| crystal | symmetry | functional | remark | result |
|---|---|---|---|---|
| tetragonal Na3SbS4 | P-421c | GGA-PBE | - | unit-cell volume (16 atoms) 386.2 Å³; volume per atom 24.14 Å³ |
| Hg5Te4Se | R3m | r2SCAN+rVV10 | - | conventional cell volume (hexagonal axes) 1007 Å³; number of formula units Z 3; volume per atom 33.56 Å³ |
| Ti3Hf | P63/mmc | GGA-PBEsol | - | unit cell volume 143.8 Å³; number of formula units Z 2; volume per atom 17.97 Å³ |
| CaRu2S2O4 | C2 | GGA-PBEsol | doubtful | conventional cell volume 262.1 Å³; number of atoms in the cell 18; volume per atom 14.56 Å³ |
| WMo2Te2O15 | Cc | r²SCAN | - | cell volume V (Z = 4) 980.0 Å³ |
| Zr9SnTe17 | P3m1 | r²SCAN | - | unit cell volume (27 atoms) 852.1 Å³; volume per atom 31.56 Å³ |
| Ti7Te | Fm-3m | r²SCAN | - | conventional cell volume 558.5 Å³; number of atoms in the cell 32; volume per atom 17.45 Å³ |
| Y2NICl2 | C2/m | r2SCAN+rVV10 | - | volume of the unit cell 654.7 Å³; number of formula units Z 4 |
| La2ScAlO6 | R-3 | GGA-PBEsol | - | conventional cell volume (hexagonal axes) 357.1 Å³; number of formula units Z 3 |
| PbAl2O4 | Cmcm | r²SCAN | - | unit cell volume (Z = 8) 768.9 Å³; volume per atom 13.73 Å³ |
| ZrAlSe | P4/nmm | r²SCAN | - | unit cell volume (6 atoms) 119.3 Å³; volume per atom 19.88 Å³ |
| Cu2GaVS4 | I-4 | MACE-MPA-0 (machine-learned potential) | - | volume of the unit cell (16 atoms) 307.1 Å³; volume per atom 19.19 Å³ |
| Pb3GeO8 | P-4m2 | GGA-PBEsol | - | unit cell volume 177.0 Å³; number of atoms in the cell 12 |
| TaVPt2Al2 | P-4m2 | GGA-PBEsol | - | volume of the conventional unit cell 104.4 Å³; number of atoms in the cell 6; volume per atom 17.41 Å³ |
| NbIO6 | R-3 | HSE | - | unit-cell volume (hexagonal axes) 302.6 Å³; number of atoms in the cell 24 |
| K2ZnO2 | I4/mmm | r²SCAN | - | cell volume (10 atoms) 199.9 Å³ |